We ran DFT (r2SCAN) on orthorhombic CoSn4 in Fdd2 and found that its density of states at the Fermi energy including spin-orbit interaction is 0.49 per eV per atom.
When tetragonal Ba2Pt4In3Sb in P-4m2 is calculated with DFT (r2SCAN), the density of states at the Fermi energy including spin-orbit interaction is 0.38 per eV per atom.
We ran DFT (r2SCAN) on hexagonal Sc4MgC2Sb in P-6m2 and found that its density of states at the Fermi energy including spin-orbit interaction is 0.32 per eV per atom.
When Fe2TeSe3 in Pm is calculated with DFT (r2SCAN), the density of states at the Fermi energy including spin-orbit interaction is 0.30 per eV per atom.
When cubic WNi4Ru in F-43m is calculated with DFT (r2SCAN), the density of states at the Fermi energy including spin-orbit interaction is 0.51 per eV per atom and the cohesive energy including spin-orbit coupling is 5.33 eV per atom.
We ran DFT (r2SCAN) on Ni5Pt7 in C2/m and found that its density of states at the Fermi energy including spin-orbit interaction is 1.02 per eV per atom and its cohesive energy including spin-orbit coupling is 4.98 eV per atom.
When cubic Sr12Au6In in Im-3 is calculated with DFT (r2SCAN), the density of states at the Fermi energy including spin-orbit interaction is 0.74 per eV per atom.
When rhombohedral Li2PuAu2Sb2 in R-3m is calculated with DFT (r2SCAN), the density of states at the Fermi energy including spin-orbit interaction is 0.39 per eV per atom.
When cubic NaWO3 is calculated with DFT (r2SCAN), the density of states at the Fermi energy including spin-orbit interaction is 0.19 per eV per atom and the cohesive energy including spin-orbit coupling is 5.72 eV per atom.
When La2Mg2Sn3 in C2/m is calculated with DFT (r2SCAN), the density of states at the Fermi energy including spin-orbit interaction is 0.47 per eV per atom.
We ran DFT (r2SCAN) on orthorhombic Mg2Ir3Al9 in Cmcm and found that its density of states at the Fermi energy including spin-orbit interaction is 0.31 per eV per atom and its cohesive energy including spin-orbit coupling is 4.52 eV per atom.
When tetragonal CaTiPt2 in P4/mmm is calculated with DFT (r2SCAN), the density of states at the Fermi energy including spin-orbit interaction is 0.71 per eV per atom and the cohesive energy including spin-orbit coupling is 5.19 eV per atom.
We ran DFT (r2SCAN) on tetragonal Ag12Ga3Sn in P4/mmm and found that its density of states at the Fermi energy including spin-orbit interaction is 0.32 per eV per atom.
We ran DFT (r2SCAN) on ScNi8Au3 in R3m and found that its density of states at the Fermi energy including spin-orbit interaction is 0.68 per eV per atom.
We ran DFT (r2SCAN) on tetragonal UPd5Al2 in I4/mmm and found that its density of states at the Fermi energy including spin-orbit interaction is 0.61 per eV per atom.
When hexagonal CsBaHg4 in P6/mmm is calculated with DFT (r2SCAN), the density of states at the Fermi energy including spin-orbit interaction is 0.52 per eV per atom.